Simulation summary

When WC-type MoC ((101̄0)-plane biaxial strain: +1%) is calculated with PET-OMAD-S (machine-learned potential), the strain energy is 4.388 meV per atom and the avg. in-plane stress (+ = tension) is 6.895 GPa.
We ran GGA-PBEsol on MgHg3Se4 (space group Pc) (+2% uniaxial strain along [001]) and found that its strain energy is 1.374 meV per atom and its uniaxial tensile stress (negative in compression) is 0.821 GPa.
We ran r²SCAN+rVV10 on monoclinic Tl₂Pb₂S₃ (space group C2/m) ((001)-plane biaxial strain: -1%) and found that its strain energy is 1.235 meV per atom and its avg. in-plane stress (+ = tension) is -0.722 GPa.
We ran GGA-PBEsol on tetragonal Zr₂MoGe₂ (space group P4/mbm) ((100)-plane biaxial strain: +3%) and found that its strain energy is 21.36 meV per atom and its avg. in-plane stress (+ = tension) is 6.801 GPa.